First-principles data

Q: What does r2SCAN, harmonic give for monazite-type CaSO4?
A: The r2SCAN first phonon gap ω_top/ω_bottom (no gap = 1) is 1.15, the DFT-r2SCAN zero point energy is 89.6 meV per atom and the vib. entropy (298 K, r2SCAN) is 116.4 J/(mol K).
Measurements on CaSO4 (anhydrite (insoluble), Cmcm) find a standard entropy of 25.5 cal/(mol K) (298 K).

Task: estimate the r2SCAN, harmonic result for CuBeAlSi2S7 (space group P31).
Answer: r2SCAN first phonon gap ω_top/ω_bottom (no gap = 1) 1.02, DFT-r2SCAN zero point energy 55.4 meV per atom and vib. entropy (298 K, r2SCAN) 280 J/(mol K)

Q: What does r2SCAN, harmonic give for Ta2C (space group P63mc)?
A: The r2SCAN first phonon gap ω_top/ω_bottom (no gap = 1) is 2.71, the DFT-r2SCAN zero point energy is 59.1 meV per atom and the vib. entropy (298 K, r2SCAN) is 72.9 J/(mol K).
Experimentally, Ta2C (hexagonal, P-3m1) has a standard entropy of 83.7 J/(mol K) (298 K).

Q: What does r2SCAN, harmonic give for Hg3BeS4 (space group I-42m)?
A: The r2SCAN first phonon gap ω_top/ω_bottom (no gap = 1) is 1.73, the DFT-r2SCAN zero point energy is 37.6 meV per atom and the vib. entropy (298 K, r2SCAN) is 295.2 J/(mol K).